First-principles data

r2SCAN predicts that the (001) surface of MgGa2GeN4 in I-42m (ending in half a plane of Ga over 2 N) has a theoretical gap at face of 1.87 eV.